Computed values

Compound & Symmetry & System & Functional & Remark & Result & lab value \\
\hline
AgAu$_{2}$Ba$_{8}$Pd & P2/m, No. 10 & - & DFT-r2SCAN & - & plasma energy ħω_p 2.00 eV; Fermi velocity v$_{F}$ (rms) 3.07 ×10⁵ m/s; resistivity–mean free path product (ρλ) 41.1 ×10⁻¹⁶ Ω m²; min. plasma freq. 1.76 eV; max. plasma freq. 2.18 eV; resistivity–mean free path product along the best axis 34.4 ×10⁻¹⁶ Ω m² & - \\
PaRb$_{2}$S$_{6}$U$_{2}$ & C2/m, No. 12 & - & r2SCAN+rVV10 & - & computed band gap 0.25 eV & - \\
AuF$_{6}$Rh & C2/m, No. 12 & - & r2SCAN+rVV10 & - & in-plane electron mass 0.89 mₑ; electron effective mass for density of states calculations 4.3 mₑ; N$_{c}$ at 300 K 2.2e+20 per cm³; energy of the next conduction band above the lowest one 2.28 eV; m$_{h}$* 5.1 mₑ; hole eff. mass (in-plane) 3.6 mₑ & - \\
RbSbF6 & R-3 & (01-12) surface, ending in F over F, from the bulk band edges & DFT-r2SCAN & - & conduction band minimum below the vacuum level 3.92 eV & - \\
AuInS$_{2}$ & Pccm, No. 49 & - & r2SCAN+rVV10 & - & average net Bader charge per Au atom 0.13 e; average net Bader charge per In atom 1.33 e; average net Bader charge per S atom -0.73 e & - \\
N$_{4}$Ti$_{2}$Zr & Cmcm, No. 63 & - & DFT-r2SCAN & - & average volume per atom 10.4 A^3/atom & - \\
HfRhPt6 & P4/mmm & - & DFT-r2SCAN & - & net spin moment 0.24 μB per atom & - \\
Al$_{3}$C$_{3}$Y & R$\bar{3}$m, No. 166 & - & DFT-r2SCAN & - & ρ 3.88 g/cc; cohesion energy 5.77 eV per atom; D(E$_{F}$) 0.103 per eV per atom & - \\
Zr3MoRuGa & P3m1 & - & r2SCAN, with independent particles & - & extinction coefficient k of the film at 365 nm 3.34; index of refraction of the film at 365 nm 2.94 & - \\
Gd$_{4}$N$_{2}$S$_{3}$ & C2/m, No. 12 & - & DFT-HSE06 & - & computed E$_{g}$ (direct) 2.27 eV & - \\
Nb (110) on top of N-ended Ta$_{2}$N ($\bar{1}$2$\bar{1}$1) (ε-Fe2N type) & - & - & r2SCAN+rVV10 & - & interfacial work of separation 4.28 J/m2; W$_{ad}$ (capped at 2γ_metal) 4.28 J/m2; θ$_{c}$ 43 °; vertical distance across the interface 1.25 angstrom & - \\
Cr$_{3}$Li$_{3}$NiS$_{8}$ & R$\bar{3}$m, No. 166 & - & r2SCAN shifted to the HSE06 gap & - & computed onset–gap separation (E$_{onset}$ − E$_{gap}$) 0.35 eV; direct absorption onset at α = 10 μm⁻¹ 1.62 eV; direct optical absorption coefficient α at λ = 589 nm 18 per μm; ideal PCE at 0.5 μm absorber thickness (direct transitions only) 20.6 % & - \\
Al$_{3}$Fe$_{2}$ & P$\bar{3}$m1, No. 164 & in the Fe$_{2}$Ga$_{3}$ lattice & LDA (VWN) & - & D(E) averaged from about 0.2 eV below to about 0.2 eV above E$_{F}$ 0.843 states/eV per atom; DOS spin polarization near E$_{F}$ -49.50 %; highest spin moment of any atom 1.669 μ_B & - \\
GaMg gate on SiO$_{2}$ & - & - & r2SCAN with HSE06 band edges & a learned potential made the glass; doubtful & p-type Schottky barrier height 5.58 eV & - \\
Co$_{5}$GaMn$_{6}$ & Cmmm, No. 65 & - & DFT-r2SCAN & - & net spin moment 2.26 μB per atom & - \\
Ca$_{2}$Ir$_{3}$O$_{8}$ & R$\bar{3}$m, No. 166 & - & DFT-r2SCAN & - & saturation magnetization 0.068 T; spin polarization at the Fermi level -71 % & - \\
Ba2PdAg & P21/m & - & DFT-r2SCAN & - & 11 component of the elastic stiffness tensor in Voigt notation 37.0 GPa; 12 component of the elastic stiffness tensor in Voigt notation 20.6 GPa; 13 component of the elastic stiffness tensor in Voigt notation 16.7 GPa; 22 component of the elastic stiffness tensor in Voigt notation 44.3 GPa; 23 component of the elastic stiffness tensor in Voigt notation 22.8 GPa; 33 component of the elastic stiffness tensor in Voigt notation 45.7 GPa & - \\
Au$_{4}$Cr & I4/m, No. 87 & - & r2SCAN + SOC & - & orbital moment per Au atom (M ∥ c) 0.013 μ_B; orbital magnetic moment of gold with spins along the a axis 0.006 μ_B & - \\
La$_{2}$O$_{3}$ (lanthanum oxide) & R$\bar{3}$c, No. 167 & - & DFT-r2SCAN & - & ε$_{s}$ 21.6 & La2O3 (hexagonal, P-3m1): static permittivity = 30 \\
a-Ta$_{0.75}$Ba$_{0.13}$Ge$_{0.12}$O$_{2.245}$ & - & - & r2SCAN+rVV10 & a learned potential made the glass; this method failed its lab check; its conductivities tend to be low & thermal conductivity (Allen-Feldman, 600 K) 0.701 W m⁻¹ K⁻¹ & - \\
BaO$_{6}$SSe & R3, No. 146 & (0001) plane strained biaxially by -0.8% & r2SCAN+D3(BJ) & without LO-TO splitting & highest Γ-point phonon frequency 1254 cm⁻¹ & - \\
Ti$_{3}$WZn$_{2}$ & P4/mmm, No. 123 & - & DFT-HSE06 & - & D(E) averaged from about 0.4 eV below to about 0.4 eV above E$_{F}$ 0.611 states/eV per atom & - \\
V6C2N & P-31m & - & DFT-r2SCAN & - & average volume per atom 10.6 A^3/atom & - \\
Au$_{2}$CuNb$_{3}$Zn$_{6}$ & Cmmm, No. 65 & - & CHGNet 0.3.0 (machine-learned potential) & - & lowest zone-center optical phonon frequency (negative if imaginary) 40.72 cm⁻¹ & - \\
Zn$_{2}$Zr$_{13}$ & P$\bar{1}$, No. 2 & - & DFT-r2SCAN & - & G 39.5 GPa; elastic modulus 104 GPa; Poisson's ratio 0.32; ρ 6.61 g/cc; K 96.6 GPa; Ranganathan–Ostoja-Starzewski anisotropy index 0.31 & - \\
AlC$_{2}$O$_{6}$Rb & R$\bar{3}$, No. 148 & - & SevenNet-0 (machine-learned potential) & - & lowest zone-center optical phonon frequency (negative if imaginary) 71.59 cm⁻¹ & - \\
Co$_{2}$CrRu & P4/mmm, No. 123 & - & DFT-r2SCAN & - & g(E$_{F}$) 0.70 per eV per atom & - \\
Gd$_{4}$O$_{19}$Ru$_{6}$ & I23, No. 197 & - & DFT-r2SCAN & - & computed band gap in the semiconducting spin channel 0.87 eV & - \\
Nb$_{2}$O$_{11}$SrV$_{2}$ & Cm, No. 8 & substitutional tin impurity at the vanadium site (Sn$_{\mathrm{V}}$) (site 1 of 2), 1 of 4 replaced & DFT-PBEsol & - & total spin moment per cell 0.921 μ_B; highest spin moment of any atom 0.399 μ_B & - \\
Cs$_{4}$O$_{4}$Pb & P2$_{1}$/c, No. 14 & - & r2SCAN+rVV10 & - & 44 component of the elastic stiffness tensor in Voigt notation 7.7 GPa; 55 component of the elastic stiffness tensor in Voigt notation 12.1 GPa; 66 component of the elastic stiffness tensor in Voigt notation 4.7 GPa; 15 component of the elastic stiffness tensor in Voigt notation -1.7 GPa; 25 component of the elastic stiffness tensor in Voigt notation -0.4 GPa; 35 component of the elastic stiffness tensor in Voigt notation -0.2 GPa & - \\
As$_{2}$Pd$_{2}$Sr & I4/mmm, No. 139 & - & DFT-r2SCAN & - & ρ 7.52 g/cc; energy relative to competing phases 1 meV per atom; cohesion energy 3.99 eV per atom; D(E$_{F}$) 0.37 per eV per atom & - \\
L12 In$_{3}$Yb(1 1 1) surface & - & film 10.5 angstroms in thickness & r2SCAN+SOC & - & surface formation energy 0.78 J/m2 & - \\